Simulation summary

Nb3Co8 (space group #12) was studied in SevenNet-0 (machine-learned potential), where its cell volume V equals 270.8 Å³, its number of formula units Z equals 2 and its volume per atom equals 12.31 Å³.
Within DFT-PBE, Au2In (space group Amm2) is found to have a conventional cell volume (Z = 4) of 242.3 Å³.
Sc2Ir6B3 (space group #166) was studied in DFT-PBE, where its volume of the conventional unit cell (hexagonal axes) equals 473.6 Å³, its number of atoms in the cell equals 33 and its volume per atom equals 14.35 Å³.
Sr3YV2O8 (space group #99) was studied in DFT-r2SCAN, where its cell volume equals 180.5 Å³, its number of formula units Z equals 1 and its volume per atom equals 12.89 Å³.
Within PW91, Pb3CGe2 (space group #156) is found to have a cell volume V (6 atoms) of 173.7 Å³ and a volume per atom of 28.95 Å³.
CoAl3 (space group R-3m) was studied in PET-OMat-S (machine-learned potential), where its cell volume V (hexagonal axes, 12 atoms) equals 172.5 Å³.
β-Y2Si2O7 (space group #12) was studied in DFT-r2SCAN, where its cell volume (22 atoms) equals 286.7 Å³.
Ga8As3Sb5 (space group #156) was studied in DFT-r2SCAN, where its volume of the conventional unit cell equals 425.0 Å³, its number of formula units Z equals 1 and its volume per atom equals 26.56 Å³.
TlNpVBr6 (space group #163) was studied in r²SCAN+U+rVV10, where its unit cell volume equals 619.0 Å³ and its number of atoms in the cell equals 18.
Within DFT-PBE, Sr3Au2 (space group #148) is found to have a unit cell volume (hexagonal axes) of 1524 Å³ and a number of formula units Z of 9.
TaNi6Ga (space group P4/mmm) was studied in DFT-r2SCAN, where its volume of the conventional unit cell (8 atoms) equals 92.21 Å³.
NiAs-type NbS was studied in DFT (LDA), where its conventional cell volume (Z = 2) equals 59.68 Å³ and its volume per atom equals 14.92 Å³.